First-principles data

At the DFT-r2SCAN level, ScRhZn (space group P-62m) shows a resistivity times mean free path along worst axis of 18.3 ×10⁻¹⁶ Ω m².
According to DFT-r2SCAN, Sr₄Pd₃Ga (space group Pmm2) has a resistivity times mean free path along worst axis of 58.0 ×10⁻¹⁶ Ω m².
According to DFT-r2SCAN, ZnGa15 (space group P-6m2) has a resistivity times mean free path along worst axis of 8.83 ×10⁻¹⁶ Ω m².
At the r²SCAN+U level, TlNiRu2O8 (space group C2/m) shows a resistivity times mean free path along worst axis of 187 ×10⁻¹⁶ Ω m² and a spin polarisation of current of 100 %.
At the r²SCAN+rVV10 level, Y₆Bi₃As₂Te (space group C2/m) shows a resistivity times mean free path along worst axis of 50.0 ×10⁻¹⁶ Ω m².
At the DFT-r2SCAN level, MnNi₉Si₂ (space group P4/mmm) shows a resistivity times mean free path along worst axis of 15.8 ×10⁻¹⁶ Ω m² and a spin polarisation of current of 52 %.
According to DFT-r2SCAN, Ta₂Nb₅ (space group R-3m) has a resistivity times mean free path along worst axis of 5.04 ×10⁻¹⁶ Ω m².
According to DFT-r2SCAN, Hf₅CuPb₃ (space group P6₃/mcm) has a resistivity times mean free path along worst axis of 39.3 ×10⁻¹⁶ Ω m².